Within PBEsol, ordered Ga₀.₅Al₀.₅N (P4/mmm) (under uniaxial strain of -0.75% in the [110] direction) is found to have a mean transverse normal strain of 0.233 %.
delafossite CuGaO₂ (R3̄m) (under uniaxial strain of +3.6% in the [0001] direction) was studied in PBEsol, where its mean transverse normal strain equals -0.995 %.
Within PBEsol, hexagonal NiS (under uniaxial strain of -2.4% in the [11̄00] direction) is found to have a mean transverse normal strain of 1.029 %.
ordered Sn₀.₅Si₀.₅C (P6₃mc) (under uniaxial strain of -0.5% in the [0001] direction) was studied in PBE, where its mean transverse normal strain equals 0.070 %.